Simulation summary

| Crystal | Space group | Functional | ε1 at 633 nm | Imaginary part of the dielectric constant at a wavelength of 633 nm |
|---|---|---|---|---|
| tetragonal ZrZnAl₂ intermetallic | P4/mmm | r2SCAN | 10 | 18 |
| tetragonal Y₅IrSe₄ (yttrium iridium selenide) | I4/mmm | r2SCAN | 2.4 | 4.9 |